| formula | space group | functional | result |
|---|---|---|---|
| CrPd6Zn5 | Cmmm | DFT-r2SCAN | Vzz(Cr) 0.82 ×10²¹ V/m²; (Vxx − Vyy)/Vzz at the Cr site 0.14; magnitude of e²qQ/h at the Cr site 2.98 MHz; max. NQR freq. (Cr) 1.49 MHz |
| Ba2AlNpS6 | Fm-3m | DFT-r2SCAN | Vzz(Ba) 0.00 ×10²¹ V/m²; Vzz(Al) 0.00 ×10²¹ V/m²; Vzz(Np) 0.00 ×10²¹ V/m²; Vzz(S) 3.12 ×10²¹ V/m²; (Vxx − Vyy)/Vzz at the S site 0.00; magnitude of e²qQ/h at the S site 5.24 MHz |
| HfCuGa2 | Cmcm | DFT-r2SCAN | Vzz(Hf) -6.20 ×10²¹ V/m²; (Vxx − Vyy)/Vzz at the Hf site 0.62; magnitude of e²qQ/h at the Hf site 505 MHz; max. NQR freq. (Hf) 104 MHz; Vzz(Cu) -2.79 ×10²¹ V/m²; (Vxx − Vyy)/Vzz at the Cu site 0.02 |
| ScZrGe | P4/nmm | DFT-r2SCAN | Vzz(Sc) -3.19 ×10²¹ V/m²; (Vxx − Vyy)/Vzz at the Sc site 0.00; magnitude of e²qQ/h at the Sc site 17.0 MHz; max. NQR freq. (Sc) 3.64 MHz; Vzz(Zr) -3.41 ×10²¹ V/m²; (Vxx − Vyy)/Vzz at the Zr site 0.00 |
| Ba3NiSb2O9 | P-3m1 | r2SCAN+U | Vzz(Ni) 0.137 ×10²¹ V/m²; (Vxx − Vyy)/Vzz at the Ni site 0.17; magnitude of e²qQ/h at the Ni site 0.538 MHz; max. NQR freq. (Ni) 0.270 MHz; Vzz(Sb) 4.66 ×10²¹ V/m²; (Vxx − Vyy)/Vzz at the Sb site 0.04 |
| Y3Cu4Ga4 | Immm | DFT-r2SCAN | Vzz(Cu) -2.54 ×10²¹ V/m²; (Vxx − Vyy)/Vzz at the Cu site 0.00; magnitude of e²qQ/h at the Cu site 13.5 MHz; max. NQR freq. (Cu) 6.77 MHz |
| GdYO2 | R-3m | DFT-r2SCAN | Vzz(O) -2.22 ×10²¹ V/m²; (Vxx − Vyy)/Vzz at the O site 0.04; magnitude of e²qQ/h at the O site 1.37 MHz; max. NQR freq. (O) 0.411 MHz |
| ScRh5 | Cmmm | DFT-r2SCAN | Vzz(Sc) -0.68 ×10²¹ V/m²; (Vxx − Vyy)/Vzz at the Sc site 0.88; magnitude of e²qQ/h at the Sc site 3.62 MHz; max. NQR freq. (Sc) 0.712 MHz |
| C17H14F3N3O2S | P-1 | r2SCAN+rVV10 | Vzz(S) 2.61 ×10²¹ V/m²; (Vxx − Vyy)/Vzz at the S site 0.29; magnitude of e²qQ/h at the S site 4.38 MHz; max. NQR freq. (S) 2.22 MHz |
| GeAs2Te4 | Pnma | r2SCAN+rVV10 | Vzz(Ge) -4.61 ×10²¹ V/m²; (Vxx − Vyy)/Vzz at the Ge site 0.14; magnitude of e²qQ/h at the Ge site 21.8 MHz; max. NQR freq. (Ge) 3.64 MHz |
| Cu6FeGeSe8 | F-43m | DFT-r2SCAN | Vzz(Cu) -0.69 ×10²¹ V/m²; (Vxx − Vyy)/Vzz at the Cu site 0.86; magnitude of e²qQ/h at the Cu site 3.67 MHz; max. NQR freq. (Cu) 2.05 MHz; Vzz(Fe) 0.00 ×10²¹ V/m²; Vzz(Ge) 0.00 ×10²¹ V/m² |
| La3CoGa3Ge2 | P-62m | DFT-r2SCAN | Vzz(La) 5.67 ×10²¹ V/m²; (Vxx − Vyy)/Vzz at the La site 0.79; magnitude of e²qQ/h at the La site 28.2 MHz; max. NQR freq. (La) 5.64 MHz; Vzz(Co) 4.83 ×10²¹ V/m²; (Vxx − Vyy)/Vzz at the Co site 0.00 |
| Ba3RhZn | Pmmn | r2SCAN+rVV10 | Vzz(Rh) 4.25 ×10²¹ V/m²; (Vxx − Vyy)/Vzz at the Rh site 0.50; Vzz(Zn) -5.44 ×10²¹ V/m²; (Vxx − Vyy)/Vzz at the Zn site 0.65; magnitude of e²qQ/h at the Zn site 16.1 MHz; max. NQR freq. (Zn) 4.50 MHz |
| RbGe3TaO9 | P-6c2 | DFT-r2SCAN | Vzz(Rb) 4.51 ×10²¹ V/m²; (Vxx − Vyy)/Vzz at the Rb site 0.00; magnitude of e²qQ/h at the Rb site 14.6 MHz; max. NQR freq. (Rb) 7.28 MHz; Vzz(Ge) 5.15 ×10²¹ V/m²; (Vxx − Vyy)/Vzz at the Ge site 0.36 |
| AgBi2 | C2/m | r2SCAN+rVV10 | Vzz(Ag) -3.61 ×10²¹ V/m²; (Vxx − Vyy)/Vzz at the Ag site 0.54; Vzz(Bi) -18.1 ×10²¹ V/m²; (Vxx − Vyy)/Vzz at the Bi site 0.85; magnitude of e²qQ/h at the Bi site 185 MHz; max. NQR freq. (Bi) 28.9 MHz |
| Zr2Mo4Ga3C3 | C2/c | DFT-r2SCAN | Vzz(Zr) -1.34 ×10²¹ V/m²; (Vxx − Vyy)/Vzz at the Zr site 0.74; magnitude of e²qQ/h at the Zr site 5.68 MHz; max. NQR freq. (Zr) 1.57 MHz |
| Rb3ZrSe3 | C2/m | r2SCAN+rVV10 | Vzz(Zr) -8.98 ×10²¹ V/m²; (Vxx − Vyy)/Vzz at the Zr site 0.71; magnitude of e²qQ/h at the Zr site 38.2 MHz; max. NQR freq. (Zr) 10.6 MHz |
| RbLuGeS3 | P21/m | r2SCAN+rVV10 | Vzz(Rb) -4.51 ×10²¹ V/m²; (Vxx − Vyy)/Vzz at the Rb site 0.49; magnitude of e²qQ/h at the Rb site 14.6 MHz; max. NQR freq. (Rb) 7.56 MHz; Vzz(Lu) 2.18 ×10²¹ V/m²; (Vxx − Vyy)/Vzz at the Lu site 0.47 |
| CaLa3Rh2 | C2/m | DFT-r2SCAN | Vzz(Ca) 1.51 ×10²¹ V/m²; (Vxx − Vyy)/Vzz at the Ca site 0.22; magnitude of e²qQ/h at the Ca site 1.49 MHz; max. NQR freq. (Ca) 0.318 MHz |
| VNiIr6 | Fmmm | DFT-r2SCAN | Vzz(V) 2.78 ×10²¹ V/m²; (Vxx − Vyy)/Vzz at the V site 0.65; magnitude of e²qQ/h at the V site 3.50 MHz; max. NQR freq. (V) 0.716 MHz; Vzz(Ni) -2.47 ×10²¹ V/m²; (Vxx − Vyy)/Vzz at the Ni site 0.63 |
| LaPtPO | P4/nmm | DFT-r2SCAN | Vzz(O) 0.46 ×10²¹ V/m²; (Vxx − Vyy)/Vzz at the O site 0.00; magnitude of e²qQ/h at the O site 0.282 MHz; max. NQR freq. (O) 0.085 MHz |
| La2CuO4 | Cmce | r2SCAN+U | Vzz(La) -18.7 ×10²¹ V/m²; (Vxx − Vyy)/Vzz at the La site 0.05; magnitude of e²qQ/h at the La site 93.1 MHz; max. NQR freq. (La) 19.9 MHz; Vzz(Cu) -12.6 ×10²¹ V/m²; (Vxx − Vyy)/Vzz at the Cu site 0.08 |
| Y3InO | C2/c | DFT-r2SCAN | Vzz(In) -1.64 ×10²¹ V/m²; (Vxx − Vyy)/Vzz at the In site 0.80; magnitude of e²qQ/h at the In site 30.6 MHz; max. NQR freq. (In) 4.83 MHz; Vzz(O) 3.65 ×10²¹ V/m²; (Vxx − Vyy)/Vzz at the O site 0.24 |
| K3HoSi2O7 | P63/mcm | DFT-r2SCAN | Vzz(Si) 2.65 ×10²¹ V/m²; (Vxx − Vyy)/Vzz at the Si site 0.18 |